DFT results

When Mo2S3Se (space group P21/m) is calculated with PET-OMat-S+D3(BJ) (machine-learned potential), the cell volume (12 atoms) is 216.9 Å³ and the volume per atom is 18.08 Å³.
We ran r²SCAN+rVV10 on Rb2KNaCl4 (space group Imma, No. 74) and found that its cell volume is 969.9 Å³ and its number of atoms in the cell is 32.
We ran hybrid DFT (HSE06) on MgY2O4 (space group Imma, No. 74) and found that its cell volume (Z = 4) is 390.0 Å³ and its volume per atom is 13.93 Å³.
When Ti2NbTa2C5 (space group Imm2, No. 44) is calculated with LAK, the cell volume (20 atoms) is 221.0 Å³ and the volume per atom is 11.05 Å³.
When Mg2Zn3Te2O3 (space group P1, No. 1) is calculated with r²SCAN+D3(BJ)-ATM, the cell volume is 171.5 Å³ and the number of formula units Z is 1.
We ran PET-MAD-S 1.6 (machine-learned potential) on ScInN2 (space group P3m1) and found that its cell volume is 59.86 Å³, its number of atoms in the cell is 4 and its volume per atom is 14.96 Å³.
We ran PET-OMat-S (machine-learned potential) on Cu3VSeS3 (space group R3m) and found that its cell volume (hexagonal axes) is 488.6 Å³ and its number of atoms in the cell is 24.
We ran r²SCAN+U on MnPuO4 (space group Cmmm, No. 65) and found that its cell volume is 148.1 Å³ and its number of atoms in the cell is 12.